hexagonal SiSe$_{2}$ (#180) by r2SCAN meta-GGA => unit cell volume 285.7 Å³, number of atoms in the cell 9
monoclinic TeCl$_{3}$ (#8) by HSE06+D3 => unit cell volume 518.4 Å³, number of formula units Z 4
rhombohedral Sc$_{3}$GaO$_{6}$ (#148) by DFT-LDA => unit cell volume (hexagonal axes) 648.8 Å³, number of formula units Z 6
hexagonal Sc$_{3}$RuIr$_{2}$Ga$_{3}$ (#189) by DFT (PBEsol) => unit cell volume (Z = 1) 145.6 Å³
AsCl3 (R-3) by HSE06+D3 => unit cell volume (hexagonal axes, 24 atoms) 825.0 Å³
Ba7SrGa32O56 (C2) by r2SCAN meta-GGA => unit cell volume 2861 Å³, number of atoms in the cell 192, volume per atom 14.90 Å³
rhombohedral Rb$_{3}$Tl$_{3}$ZnF$_{8}$ (#166) by r2SCAN meta-GGA => unit cell volume (hexagonal axes) 972.9 Å³, number of atoms in the cell 45
Sn3Ge (P-4m2) by PET-OMAD-S (machine-learned potential) => unit cell volume 126.6 Å³, number of atoms in the cell 4
La4YS4 (I4/m) by r²SCAN+rVV10 => unit cell volume 479.5 Å³, number of atoms in the cell 18
CsBa2O6At (R-3) by HISS => unit cell volume (hexagonal axes, 30 atoms) 586.5 Å³
orthorhombic TiW (#65) by PET-MAD-S 1.6 (machine-learned potential) => unit cell volume (Z = 2) 64.51 Å³
monoclinic BiSb(AsO$_{4}$)$_{2}$ (#6) by r2SCAN meta-GGA => unit cell volume (12 atoms) 179.4 Å³
orthorhombic La$_{3}$Rh$_{2}$Cu$_{2}$Ge$_{4}$ (#71) by r2SCAN meta-GGA => unit cell volume (Z = 2) 446.4 Å³
hexagonal CuFe (#187) by DFT (PBE) => unit cell volume 23.94 Å³, number of atoms in the cell 2
rhombohedral WB$_{2}$ (#166) by PET-OMat-S (machine-learned potential) => unit cell volume (hexagonal axes) 166.1 Å³, number of atoms in the cell 18
tetragonal TlNi$_{2}$Se$_{2}$ (#139) by r²SCAN+rVV10 => unit cell volume (Z = 2) 196.8 Å³
BaRuO3 (P63/mmc) by r2SCAN meta-GGA => unit cell volume 144.9 Å³, number of formula units Z 2
NiB (Pnma) by PET-OMat-S (machine-learned potential) => unit cell volume 64.36 Å³, number of formula units Z 4
tetragonal HfNi$_{3}$Zn$_{4}$ (#139) by HSE06 hybrid DFT => unit cell volume (Z = 2) 220.2 Å³
CoBr2·2H2O (C2/m) by r²SCAN+U+rVV10 => unit cell volume (18 atoms) 243.2 Å³, volume per atom 13.51 Å³
rhombohedral BeGeAs$_{2}$ (#160) by DFT (PBE) => unit cell volume (hexagonal axes, Z = 3) 245.2 Å³
kesterite-type Cu$_{2}$ZnSnS$_{4}$ by PBE+D3(BJ) => unit cell volume 316.9 Å³, number of formula units Z 2, volume per atom 19.81 Å³
monoclinic MgWO$_{4}$ (#13) by r2SCAN meta-GGA => unit cell volume (Z = 2) 146.0 Å³, volume per atom 12.17 Å³
In2S3 (Pnma) by rev-vdW-DF2 => unit cell volume 510.5 Å³, number of atoms in the cell 20